Simulation summary

- HfAgKTe2Se (P21/m, #11), Ni-on-Hf substitution (Ni_{Hf}): r²SCAN+rVV10 with HSE06 band edges (remark: further charges may be stable) ZPL (e⁻ capture at q = -1) 0.34 eV, Franck-Condon shift dFC for capture of an electron by a center of charge -1 0.17 eV, average phonon energy for electron capture in charge state -1 13 meV, lower bound on the electron–phonon coupling strength (Huang–Rhys S) for electron capture at defect charge -1 12.4, classical energy barrier to non-radiative electron capture by the defect in charge state -1 0.05 eV
- HfTe2 (R-3m): rev-vdW-DF2 mass per unit volume 7.75 g/cm^3, energy relative to the most stable decomposition products 16 meV per atom, D(EF) 0.27 per eV per atom